Computed values

cubic YMg(110)/cubic Cu₂O(110) interface
functional: r²SCAN+rVV10
minimum interfacial distance: 2.07 Å
interface dipole potential: 0.15 eV

cubic Cs(111)/hexagonal BN(0001) interface
functional: r²SCAN+rVV10
minimum interfacial distance: 3.50 Å
interface dipole potential: 0.63 eV

orthorhombic Pd₃Te₂(021)/hexagonal Ti₃Al(0001) interface
functional: r²SCAN+rVV10
minimum interfacial distance: 2.41 Å
contact potential: 0.39 eV

monoclinic La₂Si₂O₇(001)/orthorhombic SiSe₂(110) interface
functional: r²SCAN+rVV10
minimum interfacial distance: 2.75 Å

P21/m Nb2Se3(10-1) on C2/c Ta2O5(111)
functional: r²SCAN+rVV10
minimum interfacial distance: 2.30 Å
interface dipole potential: -0.18 eV

cubic Au(111)/orthorhombic ZnSiN₂(010) interface, fit 2
functional: r²SCAN+rVV10
minimum interfacial distance: 2.18 Å
interface dipole potential: 0.0634 eV

cubic HoS(100)/triclinic HfZrO₄(101) [baddeleyite (-101)] interface
functional: r²SCAN+rVV10
minimum interfacial distance: 2.16 Å
interface dipole potential: -0.235 eV

hexagonal Ta₄AlC₃(0001)/orthorhombic Bi₂GeO₅(100) interface
functional: r²SCAN+rVV10
minimum interfacial distance: 2.04 Å
interface dipole potential: -0.985 eV

cubic Al(111)/rhombohedral Sb₂Te₂Se(0001) interface
functional: r²SCAN+rVV10
minimum interfacial distance: 2.96 Å
interface dipole potential: -0.17 eV

P-4m2 AlInP2(100) [zincblende (110)] on P41212 SiO2(100)
functional: r²SCAN+rVV10
minimum interfacial distance: 1.67 Å

orthorhombic Cu₂GeTe₃(010)/rhombohedral AgScO₂(011̄2) interface
functional: r²SCAN+rVV10
minimum interfacial distance: 2.03 Å
interface dipole potential: 0.49 eV

cubic Nb(111)/cubic Na₂S(111) interface
functional: r²SCAN+rVV10
minimum interfacial distance: 2.61 Å
interface dipole potential: 2.49 eV

orthorhombic V₃B₄(001)/cubic CdF₂(110) interface
functional: r²SCAN+rVV10
minimum interfacial distance: 1.87 Å
interface dipole potential: 0.0918 eV

tetragonal TiH₂(101)/orthorhombic MgSiN₂(010) interface
functional: r²SCAN+rVV10
minimum interfacial distance: 1.90 Å
interface dipole potential: 0.376 eV

tetragonal RuO₂(110)/tetragonal HfSiO₄(100) interface
functional: r²SCAN+rVV10
minimum interfacial distance: 2.15 Å
interface dipole potential: -0.330 eV

R-3m CuRhO2(10-14) on P-421m BaS3(100)
functional: r²SCAN+rVV10
minimum interfacial distance: 2.07 Å

monoclinic NbAs₂(001)/tetragonal Mo₂N(101) interface
functional: r²SCAN+rVV10
minimum interfacial distance: 2.45 Å
contact potential: 0.377 eV

hexagonal AuSn(0001)/cubic NiSi₂(111) interface
functional: r²SCAN+rVV10
minimum interfacial distance: 2.48 Å
contact potential: 0.136 eV

hexagonal Y₅Si₃(101̄0)/tetragonal NbP(001) interface
functional: r²SCAN+rVV10
minimum interfacial distance: 2.59 Å

cubic Ta(110)/orthorhombic BeSiN₂(010) interface
functional: r²SCAN+rVV10
minimum interfacial distance: 2.32 Å
interface dipole potential: 0.966 eV

tetragonal CuAl₂(110)/tetragonal AgInS₂(110) interface, fit 2
functional: r²SCAN+rVV10
minimum interfacial distance: 2.25 Å
interface dipole potential: -0.291 eV

orthorhombic Co₂Si(001)/tetragonal Bi₂MgO₆(101) interface
functional: r²SCAN+rVV10
minimum interfacial distance: 1.65 Å
interface dipole potential: -1.59 eV

cubic AuZn(111)/hexagonal MoSe₂(0001) interface
functional: r²SCAN+rVV10
minimum interfacial distance: 2.74 Å
interface dipole potential: 0.07 eV

P-6m2 WN(0001) on C2/m Lu2Si2O7(110)
functional: r²SCAN+rVV10
minimum interfacial distance: 2.06 Å
interface dipole potential: 1.74 eV